Computed values

r2SCAN meta-GGA predicts that orthorhombic Eu3Pd3ZnAs4 (Pmmm, #47) has a unit cell volume (11 atoms) of 228.5 Å³.
r2SCAN+rVV10 gives monoclinic ZnGa2As2 (Pm, #6) a unit cell volume (80 atoms) of 1674 Å³.
GFN1-xTB (tight binding) gives rhombohedral NbCo3Si4 (R3, #146) a unit cell volume (hexagonal axes) of 307.1 Å³, a number of formula units Z of 3 and a volume per atom of 12.80 Å³.
HISS gives tetragonal MgCu2Ga (P4/mmm, #123) a unit cell volume (Z = 1) of 56.99 Å³.
r2SCAN meta-GGA gives rhombohedral LaY2Cu2Ga2 (R-3m, #166) a unit cell volume (hexagonal axes) of 476.7 Å³, a number of formula units Z of 3 and a volume per atom of 22.70 Å³.
EAM (force field) predicts that WMoAl10 (P312) has a unit cell volume of 203.8 Å³ and a number of formula units Z of 1.
DFT (PBEsol) gives rhombohedral InGa3N2As2 (R3m, #160) a unit cell volume (hexagonal axes, 24 atoms) of 424.1 Å³.
r2SCAN meta-GGA gives Ba4TiTa3O12 (P4/mmm) a unit cell volume of 271.6 Å³, a number of atoms in the cell of 20 and a volume per atom of 13.58 Å³.
SevenNet-l3i5 (machine-learned potential) gives BaSrLa2Cu2B2O10 (P4) a unit cell volume of 235.5 Å³ and a number of formula units Z of 1.
r2SCAN meta-GGA predicts that Li2IrSn2 (I41/amd) has a unit cell volume of 390.0 Å³, a number of formula units Z of 4 and a volume per atom of 19.50 Å³.
r2SCAN meta-GGA predicts that Mg5Zn6 (P3m1) has a unit cell volume (Z = 3) of 565.6 Å³.
SevenNet-l3i5 (machine-learned potential) gives ZrTi3N4 (Pm-3m) a unit cell volume of 83.13 Å³, a number of atoms in the cell of 8 and a volume per atom of 10.39 Å³.
r2SCAN+D3(BJ) gives monoclinic Hf4ZrSe10 (C2/m, #12) a unit cell volume of 755.4 Å³ and a number of formula units Z of 2.
r2SCAN+rVV10 gives trigonal Sr4Ca2Se3Cl6 (P31m, #157) a unit cell volume (15 atoms) of 424.6 Å³.
r2SCAN meta-GGA predicts that Sc6Ni12Cu6Ga14Ge (Pmm2) has a unit cell volume (39 atoms) of 534.3 Å³.
r2SCAN meta-GGA predicts that NaSrInO3 (C2/m) has a unit cell volume of 328.8 Å³ and a number of formula units Z of 4.